DFT results

Ga7GeAs3S4 (Pm), wavelength: 530, thickness: 600, diameter: 10, bias: 0.5, gap: HSE06, bands: semilocal / HSE06, with r2SCAN's spin-orbit correction / calculated band gap energy Eg of the photodiode material 1.41 eV
magnesium palladium platinum boride Mg₂Pd₂Pt₄B (I4/mmm, tetragonal) / r²SCAN / volume per atom 14.6 Å^3/atom
Cr₀.₂₅Mo₀.₇₅P₄ (C2/c, monoclinic), random alloy / r²SCAN / average sphere-integrated spin moment magnitude per Cr atom 0.95 μ_B / average sphere-integrated spin moment magnitude per Mo atom 0.07 μ_B
silver vanadium fluoride AgVF₆ (P4₂/mcm, tetragonal) / r²SCAN / in-plane (ab) electron effective mass 32 m₀ / conduction-band effective mass along c 16 m₀
ordered Ca₂Ge₀.₅Si₀.₅ (R3̄m, rhombohedral), for T = 600 K / r²SCAN / κ_lat 2.6 W m-1 K-1 / κL (isotopically pure) 2.6 W m-1 K-1 / lattice thermal conductivity of a polycrystal with 100 nm grains 2.2 W m-1 K-1 / lattice contribution to the thermal diffusivity 2.0 mm²/s / volumetric heat capacity at constant volume 1.33 MJ/(m³ K) / specific-heat-weighted anharmonic phonon linewidth in percent of frequency 4.1
3R-MoSe₂ (R3m, rhombohedral), native Mo interstitial / r2SCAN+rVV10 with HSE06 band edges / unpaired electron count at charge +3 3 / unpaired electron count at charge +1 1 / unpaired electron count at charge 0 0.00
In2BiAs (I-42d) / r2SCAN+rVV10 / centroid of the occupied Bi 6p PDOS (EF = 0) -2.34 eV / arsenic 4s occupation number per atom 1.5 / centroid of the occupied As 4s PDOS (EF = 0) -11.04 eV / arsenic 4p occupation number per atom 3.7 / centroid of the occupied As 4p PDOS (EF = 0) -3.04 eV
sodium manganese selenide Na₆MnSe₄ (P6₃mc, hexagonal), for T = 300 K / r2SCAN+rVV10 / third-order force as a percentage of the second-order force for classical thermal displacements 26 / four-phonon percentage of the total scattering rate of heat-carrying phonons 14 / off-diagonal contribution to lattice thermal conductivity in percent 24